First-principles data

r2SCAN gives scandium monosulphide [P6$_{3}$/mmc] an energy relative to competing phases of 60 meV/atom and a density of states at the Fermi level of 0.54 per eV per atom. r²SCAN+U predicts that Li2FeO3 [C2/c] has an energy relative to competing phases of 8 meV/atom. r2SCAN gives CaMn$_{3}$C$_{4}$ [P$\bar{4}$3m] an energy relative to competing phases of 634 meV/atom and a density of states at the Fermi level of 0.14 per eV per atom. r²SCAN+rVV10 gives CdZnSe2 [P3m1] an energy relative to competing phases of 26 meV/atom.